Simulation summary

PBEsol+DMFT run on Nb2TaHfO8 (C2/m, no. 12) finished: Sommerfeld constant = 23.62 mJ/(mol K²)
PBEsol+DMFT run on Co2LuGe2 (I4/mmm, no. 139), [001] axis strained uniaxially by -3% finished: Sommerfeld constant = 11.575 mJ/(mol K²)
PBEsol+DMFT run on FeNb2Ta2 (I4/mmm, no. 139) finished: Sommerfeld constant = 15.155 mJ/(mol K²)
PBEsol+DMFT run on CoFeSi (P63/mmc, no. 194) finished: Sommerfeld constant = 71.91 mJ/(mol K²)
PBEsol+DMFT run on Co2Ir3Al4 (Pmmm), on the lattice of Co2Cu3Al4 finished: Sommerfeld constant = 83.034 mJ/(mol K²)
PBEsol+DMFT run on Ru2Ir9Co (P4/mmm), +2.4% biaxial strain in the (001) plane finished: Sommerfeld constant = 32.50 mJ/(mol K²)
PBEsol+DMFT run on ZrNbGe2Sb2 (P4mm), -2% biaxial strain in the (001) plane finished: Sommerfeld constant = 3.684 mJ/(mol K²)
PBEsol+DMFT run on PtCo2Ir (R-3m, no. 166), (11-20) slab, 5.3 Å thick film finished: Sommerfeld constant = 83.52 mJ/(mol K²)
PBEsol+DMFT run on Ni2CoRu5 (I4/mmm, no. 139) finished: Sommerfeld constant = 56.640 mJ/(mol K²)
PBEsol+DMFT run on IrFeCaGe2 (F222, no. 22), F222 configuration finished: Sommerfeld constant = 26.820 mJ/(mol K²)
PBEsol+DMFT run on AgNiRhMo (P4mm, no. 99) finished: Sommerfeld constant = 15.212 mJ/(mol K²)
PBEsol+DMFT run on GaCu2Fe (P4/mmm, no. 123), in the FeNi2Ga lattice finished: Sommerfeld constant = 49.36 mJ/(mol K²)
PBEsol+DMFT run on Ru4VGe3 (I4/mmm, no. 139) finished: Sommerfeld constant = 21.552 mJ/(mol K²)
PBEsol+DMFT run on Al2PdRhFe2Ti2 (P-4m2, no. 115) finished: Sommerfeld constant = 14.464 mJ/(mol K²)
PBEsol+DMFT run on Cu3Co2Mo3 (R32, no. 155) finished: Sommerfeld constant = 28.672 mJ/(mol K²)
PBEsol+DMFT run on V3TiC2N2 (P-6m2, no. 187) finished: Sommerfeld constant = 33.704 mJ/(mol K²)